According to vdW-DF3-opt2, SrMg2F6 (P-31m) has a lowest zone-center optical phonon frequency (negative if imaginary) of 104.6 cm-1.
According to r2SCAN meta-GGA, Mg2V3O8 (P6_3mc) (in the unit cell of Mg2Mo3O8) (remark: doubtful: the cells may differ in a second way, such as a distortion that only some of them made, so their differences needn't come from the stated change) has a lowest zone-center optical phonon frequency (negative if imaginary) of -859.6 cm-1.
According to r2SCAN meta-GGA, titanium monosilicide (Cmcm) has a lowest zone-center optical phonon frequency (negative if imaginary) of 194.3 cm-1.
According to r2SCAN meta-GGA, Sn2Se3S (Fmm2) has a lowest zone-center optical phonon frequency (negative if imaginary) of -72.27 cm-1.